DFT results

Tl$_{2}$PtI$_{4}$Br$_{2}$ (No. 12)
functional: hybrid DFT (HSE06)
computed bandgap energy: 1.25 eV

Pd4Pt4Ag (I4/mmm)
functional: hybrid DFT (HSE06)
computed bandgap energy: 0.00 eV